First-principles data

With DFT-PBEsol, we obtain for Ti<sub>2</sub>Au<sub>3</sub> [Cmcm] (constrained to the Ti<sub>2</sub>Pd<sub>3</sub> lattice) an electronic density of states near the Fermi level (within about 0.2 eV) of 0.624 states/eV per atom, an electron spin polarization in an energy window around E<sub>F</sub> of 13.94 % and a largest atomic spin magnetic moment of 0.534 μB.
With DFT-r2SCAN, we obtain for CuNi<sub>5</sub>Al<sub>2</sub> [I4/mmm] an electronic density of states near the Fermi level (within about 0.2 eV) of 0.713 states/eV per atom.
Calculations on BaMgAgGa [R3m] with DFT-HSE06 yield an electronic density of states near the Fermi level (within about 0.2 eV) of 0.501 states/eV per atom and a Fermi velocity averaged over the Fermi surface of 4.276 10⁵ m/s.
Calculations on a (100)-oriented surface of Mg<sub>7</sub>Sn [I4/mmm] (film 4.5 angstroms in thickness) with DFT-r2SCAN (remark: doubtful) yield an electronic density of states near the Fermi level (within about 0.2 eV) of 0.561 states/eV per atom.
With DFT (LDA), we obtain for NbV5 [Cmmm] an electronic density of states near the Fermi level (within about 0.2 eV) of 1.675 states/eV per atom.
Calculations on Zr<sub>5</sub>Ta [P-62m] with r2SCAN+rVV10 yield an electronic density of states near the Fermi level (within about 0.2 eV) of 1.223 states/eV per atom.
With optB88-vdW, we obtain for Ta<sub>5</sub>WMn<sub>4</sub> [P4/mmm] (at 12 GPa) an electronic density of states near the Fermi level (within about 0.2 eV) of 0.524 states/eV per atom.
With rSCAN, we obtain for V2CrMo [P4/mmm] an electronic density of states near the Fermi level (within about 0.2 eV) of 0.842 states/eV per atom and a Fermi velocity averaged over the Fermi surface of 5.154 10⁵ m/s.
With DFT-PBEsol, we obtain for Hf<sub>2</sub>V<sub>3</sub>Pt [R-3m] (+1.5% uniaxial deformation along [0001]) an electronic density of states near the Fermi level (within about 0.2 eV) of 0.787 states/eV per atom, an E<sub>strained</sub> − E<sub>unstrained</sub> of 2.448 meV atom⁻¹ and a σ<sub>uniaxial</sub> (tensile > 0) of 3.467 GPa.
Calculations on LaCd<sub>2</sub> [Fd-3m] with OFR2 yield an electronic density of states near the Fermi level (within about 0.2 eV) of 0.628 states/eV per atom.
With optB88-vdW, we obtain for PdNiSi<sub>2</sub> [P2<sub>1</sub>/m] (at 6 GPa) an electronic density of states near the Fermi level (within about 0.2 eV) of 0.318 states/eV per atom.
With DFT (LDA), we obtain for HgGa<sub>4</sub>P<sub>4</sub>Te [R3m] ((0001)-plane biaxial strain: -3.6%, cell clamped out of plane) an electronic density of states near the Fermi level (within about 0.2 eV) of 0.141 states/eV per atom, an E<sub>strained</sub> − E<sub>unstrained</sub> of 32.18 meV atom⁻¹ and an average in-plane normal stress (+ tensile, − compressive) of -6.902 GPa.
With PBEsol+SOC, we obtain for Co<sub>2</sub>Ni<sub>4</sub>In<sub>2</sub>BC [I4/mmm] an electronic density of states near the Fermi level (within about 0.2 eV) of 0.670 states/eV per atom, a largest atomic spin magnetic moment of 0.515 μB and a largest orbital moment magnitude on any atom of 0.043 μB.
With DFT-r2SCAN, we obtain for LaCaSi<sub>4</sub> [P-3m1] (constrained to the SrCaSi<sub>4</sub> lattice) an electronic density of states near the Fermi level (within about 0.2 eV) of 0.331 states/eV per atom, a direction-averaged Drude plasma frequency of 4.035 eV, an in-plane Drude plasma frequency of 4.528 eV, an intraband plasma frequency ω<sub>p</sub> (E ∥ c) of 2.796 eV, a directionally averaged resistivity–mean free path product of 20.59 10⁻¹⁶ Ω m² and a resistivity–mean free path product in the basal plane of 16.60 10⁻¹⁶ Ω m².
Calculations on the (101) surface of FeIn2S4 [I-42m] (9.9 Å film) with DFT-PBEsol yield an electronic density of states near the Fermi level (within about 0.2 eV) of 0.348 states/eV per atom, an electron spin polarization in an energy window around E<sub>F</sub> of -99.93 % and a largest atomic spin magnetic moment of 3.042 μB.
Calculations on a (100)-oriented surface of LaTiPt<sub>2</sub>Zn [I-4m2] (film 8.1 angstroms in thickness) with DFT-PBEsol yield an electronic density of states near the Fermi level (within about 0.2 eV) of 1.111 states/eV per atom.